DFT results

Within r²SCAN+rVV10, AlHSe in Pnnm is found to have a principal component of the electric field gradient at the aluminum site of -4.62 ×10²¹ V/m², an Al-site field-gradient asymmetry parameter of 0.02, an Al quadrupolar coupling constant CQ (absolute value) of 16.4 MHz, a highest ν_NQR(Al) of 4.92 MHz, a principal component of the electric field gradient at the hydrogen site of 1.04 ×10²¹ V/m² and a H-site field-gradient asymmetry parameter of 0.04.
The (112) facet of CrTaF6 in I4/mmm (outermost layer half a plane of F, subsurface F, from the bulk band edges) was studied in HSE06, where its surface EA equals 2.40 eV.
Within r²SCAN+rVV10, the (110) facet of SiCl2 in Cmcm is found to have a surface energy σ of 0.07 J/m2.
C12H8AgN2O4 in P21/c was studied in r²SCAN+rVV10, where its valence band DOS mass equals 14 m0, its NV (300 K) equals 1.4e+21 per cm³ and its spacing between the uppermost valence band and the next one of like spin equals 0.84 eV.
Within r2SCAN, Li9Mg3(PO4)4F3 in P63 is found to have a me* (∥ ab) of 0.62 m0 and an electron effective mass along c of 0.58 m0.
Within r2SCAN, SrNiIn6 in P4/mmm is found to have a Sr-4d N(EF) per eV per Sr atom of 0.29, a Ni-3d N(EF) per eV per Ni atom of 0.33, an In-5s N(EF) per eV per In atom of 0.054 and an In-5p N(EF) per eV per In atom of 0.27.
Ga2Al4P5As in Cm (+1% biaxial strain in the (001) plane) was studied in LDA, where its directional harmonic mean hole mass ⟨1/mh*⟩⁻¹ equals 0.280 m0.
Within HSE06, LaNiO2(O2) in P-1 is found to have an electronic dielectric constant of 4.86, a refractive index of 2.20, a double refraction of 0.453, a sub-bandgap reflectance of 0.141 and an electronic polarizability of 10.4 Å³ per formula unit.
Y2IrAg in P4/mmm was studied in r2SCAN, where its mean Bader atomic volume of yttrium equals 15.3 Å³, its mean Bader atomic volume of iridium equals 28.8 Å³ and its mean Bader atomic volume of silver equals 28.1 Å³.
ordered LiNbSe1.5Te0.5 in P3m1 was studied in PBEsol, where its E_f equals -1.01 eV atom⁻¹.
The point defect Mo_In in In2MoO6 in P4_2/mnm was studied in r²SCAN with HSE06 band edges (remark: further charges may be stable; Its formation energy is below zero at every Fermi level, so either the crystal takes up this defect in bulk, or a competing phase that would limit it isn't listed), where its ZPL energy for hole capture by the +2 charge state equals 1.83 eV, its lattice relaxation energy for hole capture by the +2 charge state equals 0.72 eV, its avg. phonon energy (h⁺ capture at q = +2) equals 69 meV, its lower bound to the Huang-Rhys S factor for hole capture at a centre in charge state +2 equals 10.4, its classical NMP hole-capture barrier (initial charge state +2) equals 0.43 eV and its emission peak energy for radiative hole capture in charge state +2 equals 1.11 eV.
The (110) facet of chalcopyrite CuAlSe2 in I-42d (outermost layer CuAlSe2, subsurface CuAlSe2, from the bulk band edges) was studied in r2SCAN, where its surface EA equals 3.82 eV.
Within r²SCAN+U, Ni2PdTiO6 in R3 is found to have an energy above hull (E_hull) of 53 meV per atom and a ρ of 6.01 g cm⁻³.
Within r²SCAN+rVV10, Sr5CaS6 in C2/m (at 300 K) is found to have a median phonon mean free path for heat conduction of 70 nm, a median group velocity of heat-carrying phonons of 2.8 km/s and a median heat-carrier lifetime of 24 ps.
ZrAsH in P-6m2 was studied in r2SCAN, where its Zr-4d N(EF) per eV per Zr atom equals 0.007, its As-4s N(EF) per eV per As atom equals 0.00, its As-4p N(EF) per eV per As atom equals 0.00 and its H-1s N(EF) per eV per H atom equals 0.00.
Within DD-RSH-CAM, the point defect V_N in Tb3ONSe2 in C2/m (remark: further charges may be stable; 4f levels left out) is found to have a (2+/3+) defect level above the top of the valence band of 1.39 eV, a (2+/3+) defect level below the bottom of the conduction band of 1.89 eV, a (1+/2+) defect level above the top of the valence band of 2.03 eV and a (1+/2+) defect level below the bottom of the conduction band of 1.26 eV.
Nb3V2Si3 in P6_3/mcm was studied in r2SCAN, where its Drude plasma frequency equals 2.15 eV, its root-mean-square Fermi velocity equals 1.94 ×10⁵ m/s, its resistivity–mean free path product (ρλ) equals 24.4 ×10⁻¹⁶ Ω m², its minimum plasma frequency equals 1.84 eV, its maximum plasma energy ħω_p equals 2.66 eV and its resistivity × MFP along the best axis equals 18.0 ×10⁻¹⁶ Ω m².
Within OFR2, the (11-20) surface of ScVB4 in P6/mmm (9.1 Å film) is found to have an E_vac − EF of 4.47 eV.
Within r2SCAN, Sc3P2Se in P-3m1 is found to have an E_f of -1.81 eV atom⁻¹.
VCuZn in Cmme was studied in r2SCAN, where its principal component of the electric field gradient at the vanadium site equals 1.62 ×10²¹ V/m², its V-site field-gradient asymmetry parameter equals 0.65, its V quadrupolar coupling constant CQ (absolute value) equals 2.03 MHz, its highest ν_NQR(V) equals 0.417 MHz, its principal component of the electric field gradient at the copper site equals 1.08 ×10²¹ V/m² and its Cu-site field-gradient asymmetry parameter equals 0.16.
Within LDA (VWN), Ga3AlNAs3 in Pm is found to have a theoretical E_gap of 0.00 eV.
Within r2SCAN, RbLiS in P4/nmm is found to have an εs of 7.9.
Within r²SCAN with HSE06 band edges, Y3Ge5 on H-terminated diamond(111) (remark: this method failed its lab check) is found to have a ΦBn of 4.18 eV and a ΦBp of 1.11 eV.
Within r2SCAN, MnScInS3 in Pnma is found to have a spacing between the uppermost valence band and the next one of like spin of 0.00 eV.